First-principles data

Cd3SiO5 (P-43m) by a calculation of effective masses (r2SCAN on HSE06's structure, without spin-orbit coupling) (remark: or more) => splitting between the lowest and next conduction bands at the conduction band minimum 5.00 eV, minimum energy separation to the next conduction band for states near the CBM 5.00 eV
LiZnN (F-43m) by r²SCAN (remark: or more) => splitting between the lowest and next conduction bands at the conduction band minimum 5.00 eV, minimum energy separation to the next conduction band for states near the CBM 5.00 eV
Cs2PdCl5 (I4/mmm) by r2SCAN+rVV10 => splitting between the lowest and next conduction bands at the conduction band minimum 0.25 eV